Simulation summary

Formula & Symmetry & Functional & Conventional cell volume [Å³] & Number of formula units Z \\
\hline
LiHgMoO4 & #2 & PBEsol & 210.3 & 2 \\